## tetragonal WFeNiIr in I-4m2, no. 119
r²SCAN with spin–orbit coupling results
magnetocrystalline anisotropy constant: 4.96 MJ/m³
magnetocrystalline anisotropy energy: 1.6 meV per magnetic atom
anisotropy field: 21 T
magnetic hardness parameter: 4.16
theoretical (BH)_max: 72 kJ/m³
μ₀M_spin: 0.60 T

## triclinic SnPbGe2Si8 in P1, no. 1, -1.2% biaxial strain in the (010) plane
HSE06 results
cell volume per atom: 22.5 Å³/atom

## Zn2Sn2SbAs3 in C2
Boltzmann equation in r²SCAN+rVV10 results
wave-like tunneling fraction of the lattice thermal conductivity at room temperature from the Boltzmann transport equation with r2SCAN: 0.82 %
ratio of maximum to minimum directional lattice thermal conductivity at room temperature from the Boltzmann transport equation with the r2SCAN functional: 1.08
minimum over directions of the lattice thermal conductivity κl at room temperature from r2SCAN Boltzmann transport: 12.46 W/m·K
mean ratio of phonon line width to phonon frequency at room temperature (DFT-BTE, r2SCAN): 1.04 %
isotropically averaged lattice contribution to the thermal conductivity at room temperature (vdW-corrected r2SCAN): 13.0 W/m·K

## cubic LiCa3Cu12O16 in Fm-3, no. 202
HSE06 results
remark: the magnetic order is undecided
maximum on-site magnetic moment: 0.67 μB
saturation magnetization: 0.10 T

## tetragonal RbTlBr2 in P4/mmm, no. 123
r²SCAN+rVV10 results
energy spacing of the two uppermost valence bands: 0.68 eV

## rhombohedral Cs3In13As10 in R3m, no. 160
HSE06 results
calculated lowest direct bandgap: 0.67 eV

## orthorhombic CsYCdSe3 in Cmcm, no. 63
r²SCAN+rVV10 results
specific heat cv at 298 K: 0.254 J g⁻¹ K⁻¹

## trigonal Ni2RhTe6 in P-31m, no. 162
r²SCAN+rVV10 results
modulus of rigidity (G): 25.3 GPa
Young's modulus E: 65.6 GPa
Poisson coefficient: 0.29
D_calc: 7.84 g/cm3
K: 45.8 GPa
elastic anisotropy (universal index): 1.7

## CdZn2Se3 in Imm2, at 2 GPa
GGA-PBEsol results
remark: doubtful
static εr: 10.4

## orthorhombic UP2S7 in Fddd, no. 70, at 600 K
r²SCAN+rVV10 results
median phonon group velocity (heat-carrying modes, κ_max direction): 2.1 km/s
median phonon scattering time for heat-carrying modes in the direction of best heat conduction: 16 ps

## triclinic GaSe2 in P1, no. 1
r²SCAN+rVV10 results
phonon free energy Fph(50 K): 28 meV atom⁻¹
phonon free energy Fph(100 K): 22 meV atom⁻¹
phonon free energy Fph(298 K): -34 meV atom⁻¹
phonon free energy Fph(600 K): -181 meV atom⁻¹
phonon free energy Fph(1000 K): -435 meV atom⁻¹

## hexagonal lanthanum oxide in P-3m1, no. 164, Ge_La-Zr_La complex
HSE06 results
remark: Ge_La–Zr_La(0) has rearranged away from the named sites; the host may rearrange around Ge_La–Zr_La(0); a level of Zr_La(0) may be missing
association energy (neutral defects, energy released on pairing): 2.56 eV

## NaBa3BiO6 in R-3c, at 300 K
r²SCAN results
frequency at which the normalised accumulated lattice thermal conductivity reaches 50%: 44 1/cm
frequency at which the normalised accumulated lattice thermal conductivity reaches 90%: 120 1/cm

## orthorhombic NaU2O2Br6 in Immm, no. 71
r²SCAN+rVV10 results
effective mass of electrons: 39.00 mₑ

## monoclinic Ni2InSe2S in Cc, no. 9
r²SCAN results
bulk modulus K: 62 GPa

## tetragonal ScZrAu2 in P4/mmm, no. 123
r²SCAN results
net magnetic moment μ: 0.20 μB/atom

## orthorhombic BaSn3Te4 in Cmmm, no. 65, conduction-band electrons
r²SCAN with spin–orbit coupling results
remark: The undoped crystal's own electrons and holes change the coefficient by 10 μV/K or more up to 10¹⁸ per cm³ at 600 K and up to 10¹⁹ at 900 K, and the second set's often at heavier doping and lower temperature too. Those values hang on the gap, and on giving electrons and holes the same relaxation time. r2SCAN usually makes a gap too narrow. HSE06 gives these bands a gap of 0.41 eV
thermoelectric power (TEP) at 600 K with doping of 1e+18 per cubic centimetre: -269 μV/K
thermoelectric power (TEP) at 600 K with doping of 1e+19 per cubic centimetre: -230 μV/K
thermoelectric power (TEP) at 600 K with doping of 1e+20 per cubic centimetre: -136 μV/K

## triclinic pyridine iodine monochloride in P-1, no. 2
r²SCAN with spin–orbit coupling results
magnitude of the valence-band spin splitting: 0.00 meV
valence-band spin-splitting coefficient α: 0.00 eV Å
spin-orbit-induced spin splitting in the conduction band: 0.00 meV
conduction band spin splitting parameter αc: 0.00 eV Å

## BaSr12Ca3 in P4/mmm
r²SCAN results
minimum Sr–Ca interatomic distance: 4.21 angstrom
distance between nearest strontium atoms: 4.21 angstrom
minimum Ba–Sr interatomic distance: 4.25 angstrom

## orthorhombic barium digermanate in Cmce, no. 64, V_Ba center
r²SCAN with HSE06 band edges results
(-1/-2) thermodynamic transition level above the valence band edge: 1.47 eV
(-1/-2) thermodynamic transition level below the conduction band edge: 2.44 eV

## tetragonal NiPd3 in I4/mmm, no. 139
r²SCAN results
ρλ along the worst axis: 9.55 ×10⁻¹⁶ Ω m²
current spin polarization: -6 %

## triclinic AmB2O4Cl in P-1, no. 2
r²SCAN results
number of electrons in occupied 2p states per O atom: 4.8
occupied O 2p band centre relative to the VBM: -4.81 eV
number of electrons in occupied 3p states per Cl atom: 5.4
occupied Cl 3p band centre relative to the VBM: -2.23 eV

## monoclinic Tc2Cl8F in C2/m, no. 12
r²SCAN+rVV10 results
cell volume per atom: 25.5 Å³/atom

## CrVO4-type vanadium(III) phosphate, (112) surface plane, O termination above O, from the bulk band edges
HSE06 results
E_vac − E_VBM: 7.61 eV

## tetragonal Pt2CoAl3 in P4/mmm, no. 123
GGA-PBEsol results
lowest q = 0 optical phonon frequency ν_opt (minus sign if imaginary): 52.41 1/cm

## beta-silicon nitride, Al_Si-C_Si complex
r²SCAN results
remark: the host may rearrange around Al_Si–C_Si(+1)
(+1/0) thermodynamic transition level above the valence band edge: -0.31 eV

## monoclinic CaPbSiO5 in C2/c, no. 15
r²SCAN results
energy above the convex hull: 25 meV atom⁻¹
atomization energy per atom: 5.36 eV/atom
D_calc: 5.67 g/cm3
formation energy with SOC: -2.352 eV/atom

## orthorhombic Mg5O4Te in Cmcm, no. 63, (041) surface plane
r²SCAN results
surface energy per unit area: 0.65 J/m^2

## tetragonal Sc3Pt4Zn in P4/mmm, no. 123
r²SCAN results
single-crystal elastic constant C11: 208 GPa
single-crystal elastic constant C12: 155 GPa
single-crystal elastic constant C13: 113 GPa
single-crystal elastic constant C33: 257 GPa
single-crystal elastic constant C44: 53.7 GPa
single-crystal elastic constant C66: 79.8 GPa

## tetragonal Nb2Fe6B in I4/mmm, no. 139
r²SCAN results
cell volume per atom: 12.1 Å³/atom

## NZP-type RbTi2(PO4)3
r²SCAN results
Rb c-axis RMS displacement at 298 K: 0.077 angstrom
298 K rms displacement ⟨u_⊥c²⟩^(1/2) of rubidium atoms: 0.180 angstrom
Ti c-axis RMS displacement at 298 K: 0.060 angstrom
298 K rms displacement ⟨u_⊥c²⟩^(1/2) of titanium atoms: 0.067 angstrom
P c-axis RMS displacement at 298 K: 0.063 angstrom
298 K rms displacement ⟨u_⊥c²⟩^(1/2) of phosphorus atoms: 0.067 angstrom

## FeCdGe2As4 in I-4
LDA results
electronic density of states near the Fermi level (within about 0.2 eV): 0.582 states/eV per atom
spin polarization ratio near the Fermi energy: -45.43 %
highest spin moment of any atom: 2.791 μB